First-principles data

CsZn₄P₃ [P4/mmm] by self-consistent phonons (a learned potential corrected by PBEsol, on DFT's structure as the potential relaxed it when warm) -> onset temperature of dynamic stability by SCPH using a PBEsol-corrected machine-learning potential 0.0 K, static frequency of the softest cell-doubling phonon at 300 K (SCPH, PBEsol-corrected potential) 30 cm-1, static frequency of the lowest zone-center optical phonon at 300 K (SCPH, PBEsol-corrected potential) 48 cm-1, static frequency of the softest superlattice mode at 300 K from SCPH using an interatomic potential corrected to PBEsol 30 cm-1, SCPH phonon entropy at 300 K using a machine-learned potential corrected to PBEsol 292.0 J/(mol K), SCPH phonon free energy at 300 K using a machine-learned potential corrected to PBEsol -31.7 meV/atom